First-principles data

r2SCAN+rVV10 with HSE06 band edges run on orthorhombic GeSe(100)/trigonal Pr2O3(01-11) heterojunction (remark: 4f levels left out) finished: valence band offset E_v(film) − E_v(substrate) = 2.30 eV, conduction band offset E_c(film) − E_c(substrate) = -1.56 eV
r2SCAN+rVV10 with HSE06 band edges run on α-Li3N(10-10)/low-pressure Mg3BN3(10-10) heterojunction finished: valence band offset E_v(film) − E_v(substrate) = 0.947 eV, conduction band offset E_c(film) − E_c(substrate) = 0.375 eV
r2SCAN+rVV10 with HSE06 band edges run on hexagonal WS2(0001)/cubic CdSe(111)A heterojunction finished: valence band offset E_v(film) − E_v(substrate) = 0.660 eV, conduction band offset E_c(film) − E_c(substrate) = 0.773 eV
r2SCAN+rVV10 with HSE06 band edges run on cubic NaBr(110)/tetragonal CuInSe2(110) heterojunction finished: valence band offset E_v(film) − E_v(substrate) = -2.46 eV, conduction band offset E_c(film) − E_c(substrate) = 2.14 eV
r2SCAN+rVV10 with HSE06 band edges run on cubic BaSe(100)/cubic ZnTe(110) heterojunction finished: valence band offset E_v(film) − E_v(substrate) = -0.694 eV, conduction band offset E_c(film) − E_c(substrate) = -0.0601 eV
r2SCAN+rVV10 with HSE06 band edges run on rhombohedral Th3N4(0001)/cubic GaAs(111)B heterojunction finished: valence band offset E_v(film) − E_v(substrate) = -0.545 eV, conduction band offset E_c(film) − E_c(substrate) = 0.384 eV
r2SCAN+rVV10 with HSE06 band edges run on rhombohedral CuAlO2(01-12)/rhombohedral SrCN2(01-12) heterojunction finished: valence band offset E_v(film) − E_v(substrate) = 0.52 eV, conduction band offset E_c(film) − E_c(substrate) = -0.39 eV
r2SCAN+rVV10 with HSE06 band edges run on chalcopyrite CaGeN2(110)/InSe(0001) (P-6m2) heterojunction finished: valence band offset E_v(film) − E_v(substrate) = 0.28 eV, conduction band offset E_c(film) − E_c(substrate) = 3.18 eV
r2SCAN+rVV10 with HSE06 band edges run on Fm-3m Rb2Se(111) on Fm-3m ZrO2(111) finished: valence band offset E_v(film) − E_v(substrate) = 4.14 eV, conduction band offset E_c(film) − E_c(substrate) = 1.78 eV
r2SCAN+rVV10 with HSE06 band edges run on Pm-3m LaAlO3(110) on Cmcm YBO3(100) finished: valence band offset E_v(film) − E_v(substrate) = 0.479 eV, conduction band offset E_c(film) − E_c(substrate) = -1.77 eV
r2SCAN+rVV10 with HSE06 band edges run on trigonal La2O3(0001)/anosovite-type Ta3N5(001) heterojunction finished: valence band offset E_v(film) − E_v(substrate) = -1.12 eV, conduction band offset E_c(film) − E_c(substrate) = 1.92 eV
r2SCAN+rVV10 with HSE06 band edges run on R-3 MgTiO3(01-12) on R-3m SnSb2Te4(0001), fit 2 finished: valence band offset E_v(film) − E_v(substrate) = -2.70 eV, conduction band offset E_c(film) − E_c(substrate) = 2.35 eV